DFT results

formula  symmetry  functional  result
Cu3Au-type CrPt₃  -  HSE06  unit cell volume 59.17 Å³; number of atoms in the cell 4
tetragonal TlS  I4/mcm, No. 140  r²SCAN+rVV10  volume of the conventional unit cell 413.6 Å³; number of atoms in the cell 16; volume per atom 25.85 Å³
CdHg₂Zn₂Se₅  R3m, No. 160  r²SCAN+rVV10  unit-cell volume (hexagonal axes) 784.2 Å³; number of formula units Z 3
W₃MoS₅Se₃  Cm, No. 8  GFN1-xTB (tight binding)  unit cell volume 427.6 Å³; number of atoms in the cell 24